Crystal  Symmetry  Case  Functional  Remark  Result
HfTaMoO6  P-31c  -  r2SCAN+U  -  mean Bader atomic volume of hafnium 10.0 Å^3; mean Bader atomic volume of tantalum 9.0 Å^3; mean Bader atomic volume of molybdenum 13.1 Å^3; mean Bader atomic volume of oxygen 12.8 Å^3
ZnInPS  R3m, #160  holes  HSE06 with spin–orbit coupling  -  Seebeck coefficient α for a doping density of 1e+18/cm³ at 300 K 443 μV/K; Seebeck coefficient α for a doping density of 1e+19/cm³ at 300 K 259 μV/K; Seebeck coefficient α for a doping density of 1e+20/cm³ at 300 K 130 μV/K; Seebeck coefficient α for a doping density of 1e+21/cm³ at 300 K 38 μV/K
WNbS2Se2  P-6m2, #187  -  HSE06+D3(BJ)  -  C33 90.93 GPa; C44 22.33 GPa; ν_VRH 0.231
Ti2RhIrAs2  Pm, #6  As vacancy defect (VAs), Wyckoff position 1b at (0.12, 0.5, 0.88)  r2SCAN with HSE06 band edges  further charges may be stable  number of unpaired electrons in the +1 charge state 0.00; number of unpaired electrons in the 0 charge state 1; number of unpaired electrons in the -2 charge state 3; number of unpaired electrons in the -3 charge state 2
TaNi14Ga  P4/mmm, #123  -  r2SCAN with spin–orbit coupling  -  magnetic anisotropy ΔE 0.058 meV per magnetic atom; spin-only magnetisation 0.43 T
Ca2VO3  C2/m, #12  -  GGA-PBEsol  -  θD from elastic constants 682.1 K
La3GeN  P4/mbm  -  r2SCAN+rVV10  -  volume-normalised absorption cross-section of a small spherical particle in water over 400–700 nm 15 μm²/μm³; volume-normalised absorption cross-section of a small spherical particle in water over 700–1350 nm 7.4 μm²/μm³
Tl4O3  P21/m, #11  -  r2SCAN with spin–orbit coupling  The undoped crystal's own electrons and holes change the coefficient by 10 μV/K or more up to 10¹⁸ per cm³ at 900 K, and the second set's often at heavier doping and lower temperature too. Those values hang on the gap, and on giving electrons and holes the same relaxation time. r2SCAN usually makes a gap too narrow. HSE06 gives these bands a gap of 1.19 eV  Seebeck coefficient along the maximum-conductivity direction at zero doping and T = 600 K -501 μV/K; Seebeck coefficient along the maximum-conductivity direction at zero doping and T = 900 K -375 μV/K; thermopower S at 600 K (undoped, direction of second-highest electrical conductivity) -422 μV/K; thermopower S at 900 K (undoped, direction of second-highest electrical conductivity) -357 μV/K; Seebeck coeff. (intrinsic, 3rd most conductive direction, 600 K) -368 μV/K; Seebeck coeff. (intrinsic, 3rd most conductive direction, 900 K) -329 μV/K
Mg2ZrIn4  I4/mmm, #139  -  r²SCAN  -  ε2^inter(3 eV) 15; ε2^inter(5 eV) 6.7
Mg2CdZnO4  I-42m  -  r²SCAN  -  dNN(Mg–O) 1.98 angstrom; dNN(Zn–O) 1.98 angstrom; dNN(Cd–O) 2.19 angstrom
Ti4RuFe3  I4/mmm, #139  at p = 6 GPa  MACE-MPA-0 (machine-learned potential)  -  volume per atom 13.0 Å³ per atom
ordered Hg0.25Zn0.75O  Pmn21, #31  interstitial N (N_i)  r²SCAN  -  volume change on inserting one N atom 15.3 Å^3; difference in total cell magnetic moment (with minus without one interstitial N atom) 2 Bohr magnetons
monolayer PdSe2 on PdTe2  -  -  r2SCAN+rVV10  -  unrelaxed work of adhesion 0.319 J/m²; interlayer distance 3.069 angstrom; contact work function 4.797 eV; E_vac(with sheet) − E_vac(without sheet) -0.021 eV
Na2InNpCl8  P-1, #2  -  r2SCAN+rVV10  -  magnetic polarization J 0.15 T
CsH4F5  I41/a  -  HSE  -  calculated E_gap 9.57 eV
Ca2Pt3O8  R-3m, #166  substitutional F impurity at the O site (FO), Wyckoff position 18h (0.15, 0.85, 0.24)  r2SCAN with HSE06 band edges  -  ZPL energy for electron capture by the +1 charge state 1.46 eV